Simulation summary

compound & symmetry & method & result \\
\hline
EuCu₂ & Imma, #74 & r²SCAN & real part of the dielectric constant at a wavelength of 633 nm -7.3; dielectric loss factor ε″ at 633 nm wavelength 17 \\
Sc₅TiAu₆ & Immm, #71 & r²SCAN & DOS(EF) (with SOC) 0.69 per eV per atom \\